Simulation summary

Calculations on beta′-TaRu (under uniaxial strain of +1.5% in the [001] direction, other dimensions fixed) with WC yield a reflectance (589 nm) of 53.90 %, a n(589 nm) of 4.476, a k at 589 nm of 2.975, a n(193 nm) of 1.116 and a k at 193 nm of 3.067.

Calculations on Hf2Mn2Zn (Immm) with PBEsol yield a reflectance (589 nm) of 57.32 %, a n(589 nm) of 2.815, a k at 589 nm of 3.439, a n(193 nm) of 1.232 and a k at 193 nm of 2.047.

With r2SCAN, we obtain for Ti6Al2O (No. 164) (at p = 3 GPa) a reflectance (589 nm) of 54.52 %, a n(589 nm) of 3.182, a k at 589 nm of 3.240, a n(193 nm) of 1.470 and a k at 193 nm of 1.806.